{"compound": "PtWSe3", "space_group": "P-1", "method": "r2SCAN+rVV10", "conventional cell volume [Å³]": 1734, "number of atoms in the cell": 80}
{"compound": "SrCu2Al", "space_group": "C2/m", "method": "DFT-HSE06", "conventional cell volume (Z = 2) [Å³]": 173.2}
{"compound": "HfZrO4", "space_group": "Pmma", "method": "MACE-MPA-0+D3(BJ) (machine-learned potential)", "volume of the conventional unit cell [Å³]": 256.4, "number of atoms in the cell": 12, "volume per atom [Å³]": 21.37}
{"compound": "NaBH3", "space_group": "P63mc", "method": "DFT-r2SCAN", "unit cell volume (20 atoms) [Å³]": 197.6, "volume per atom [Å³]": 9.880}
{"compound": "KNa3C4N4", "space_group": "Pm", "method": "DFT-PBEsol", "conventional cell volume [Å³]": 347.8, "number of formula units Z": 1}
{"compound": "β-quartz germania", "method": "SevenNet-l3i5 (machine-learned potential)", "unit cell volume (9 atoms) [Å³]": 151.0, "volume per atom [Å³]": 16.78}
{"compound": "RbCu2AgTeSe", "space_group": "Cm", "method": "DFT (LDA)", "cell volume [Å³]": 330.6, "number of atoms in the cell": 12}
{"compound": "Ga4BP4Sb", "space_group": "R3m", "method": "MACE-MPA-0 (machine-learned potential)", "volume of the conventional unit cell (hexagonal axes) [Å³]": 612.2, "number of atoms in the cell": 30, "volume per atom [Å³]": 20.41}
{"compound": "CsCdInTe3", "space_group": "C2/c", "method": "revPBE+D3", "remark": "it relaxed far from the starting structure", "volume of the conventional unit cell (96 atoms) [Å³]": 3779}
{"compound": "Rh2CuAl3", "space_group": "P4/mmm", "method": "r2SCAN+SOC", "cell volume [Å³]": 78.70, "number of atoms in the cell": 6, "volume per atom [Å³]": 13.12}
{"compound": "AuBi2Te", "space_group": "R-3m", "method": "DFT-r2SCAN", "volume of the unit cell (hexagonal axes, 12 atoms) [Å³]": 351.4}
{"compound": "Co5PtNi2", "space_group": "I4/mmm", "method": "EAM (force field)", "unit cell volume (Z = 2) [Å³]": 182.4}
{"compound": "Rh4Cu2In2BC", "space_group": "I4/mmm", "method": "CHGNet 0.3.0 (machine-learned potential)", "unit cell volume (20 atoms) [Å³]": 274.1}
{"compound": "Be2Cd3Se4Te", "space_group": "Imm2", "method": "DFT-r2SCAN", "unit cell volume (20 atoms) [Å³]": 499.4}
{"compound": "A15 V3Sn", "method": "MACE-MPA-0 (a learned potential that was trained on PBE), at its own relaxed structure and not DFT's", "volume of the conventional unit cell [Å³]": 122.3, "number of formula units Z": 2}
{"compound": "Mo2WPt6Cu3", "space_group": "Cmmm", "method": "EAM (force field)", "conventional cell volume [Å³]": 347.4, "number of formula units Z": 2, "volume per atom [Å³]": 14.47}
{"compound": "Ba3Mg2ZnB3O9F3", "space_group": "R3", "method": "LDA+U", "volume of the unit cell (hexagonal axes) [Å³]": 812.4, "number of atoms in the cell": 63, "volume per atom [Å³]": 12.90}
{"compound": "Mo2CrFe3", "space_group": "R-3m", "method": "DFT-r2SCAN", "conventional cell volume (hexagonal axes) [Å³]": 231.7, "number of formula units Z": 3, "volume per atom [Å³]": 12.87}
{"compound": "MgZnSe2", "space_group": "P63mc", "method": "PET-MAD-S 1.6 (machine-learned potential)", "unit-cell volume (8 atoms) [Å³]": 196.0, "volume per atom [Å³]": 24.50}
{"compound": "Ca2ZrTiO6", "space_group": "P4/mmm", "method": "MACE-MPA-0 (machine-learned potential)", "unit cell volume (10 atoms) [Å³]": 130.7}
{"compound": "Ca2GaIO6", "space_group": "R3", "method": "LC-ωPBE", "volume of the unit cell (hexagonal axes) [Å³]": 450.6, "number of formula units Z": 3}
{"compound": "Na2CdSnS4", "space_group": "I-4", "method": "DFT-r2SCAN", "unit cell volume [Å³]": 427.5, "number of atoms in the cell": 16, "volume per atom [Å³]": 26.72}
{"compound": "Cs2MgSiS4", "space_group": "C2/c", "method": "DFT-HSE06", "volume of the conventional unit cell [Å³]": 1903, "number of atoms in the cell": 64}
{"compound": "NiRu7", "space_group": "Fm-3m", "method": "DFT-r2SCAN", "volume of the conventional unit cell (Z = 4) [Å³]": 424.8}